DFT results

Formula & Symmetry & Functional & Remark & Result \\
\hline
Nb2Te5 & P2/m & r²SCAN+rVV10 & - & magnetic moment 0.00 μB/formula unit \\
V2Co6P3 & Pmmn & PBE & - & net magnetic moment 0.01 μB per formula unit \\
Sr2Ca3V3O13 & P63/m & r²SCAN+U & - & total magnetic moment per formula unit 0.00 μB \\
MnCoPt & Imm2 & r2SCAN & the magnetic order is undecided & total magnetic moment 0.00 μB per formula unit \\
CeAsS & P4/nmm & r2SCAN & other calculations of this phase find no net moment & total spin moment 0.70 μB/formula unit \\
Sm2Cr2C3 & C2/m & r2SCAN & 4f moments left out & total magnetic moment 0.00 μB per formula unit \\
Na4ZnAs2 & R-3m & r²SCAN+rVV10 & - & total magnetic moment 0.00 μB/formula unit \\
Ti3Ni5 & P4/mmm & r2SCAN & - & magnetic moment 0.00 μB per formula unit \\
BiFe3O6 & P63/mcm & r²SCAN+U+rVV10 & - & magnetic moment per formula unit 0.00 μB \\
SrI2F & P4/nmm & rev-vdW-DF2 & - & net magnetic moment 0.00 μB/formula unit \\
Zr3Si2 & P4/mbm & PBEsol & - & total spin moment 0.00 μB per formula unit \\
Na2Sn(OH)6 & R-3 & r²SCAN+rVV10 & - & total magnetic moment 0.00 μB per formula unit \\
Rb2LiVO4 & Cmc21 & PBE+U & - & net magnetic moment per f.u. 0.00 μ_B \\
A15 Nb3Sb & - & r2SCAN & - & magnetic moment per formula unit 0.00 μB \\
Sc3AlO & Pm-3m & r2SCAN & - & total magnetic moment 0.00 μB/formula unit \\
Na2CrF4 & P21/c & r2SCAN & - & magnetic moment per formula unit 4.00 μB \\
Bi2CoMnO6 & C2/c & r²SCAN+U & - & magnetic moment per formula unit 6.0 μB \\
HoAl2 & Fd-3m & r2SCAN & 4f moments left out & total spin moment per formula unit 0.00 μB \\
LaNi2Al5 & Immm & r2SCAN & - & magnetic moment 0.00 μB per formula unit \\
TmHg & Pm-3m & PW91 & other calculations of this phase find no net moment & net moment 1.29 μB/formula unit \\
Y5Sn3 & P63/mcm & r²SCAN+rVV10 & - & net magnetic moment 0.25 μB/formula unit \\
VOF & P-6m2 & PBE & - & total magnetic moment 0.00 μB/formula unit \\
PtIn & P213 & r2SCAN & - & total spin moment per formula unit 0.00 μB \\
Pb3SbTe2 & I4/mmm & r²SCAN+rVV10 & - & total magnetic moment per formula unit 0.00 μB \\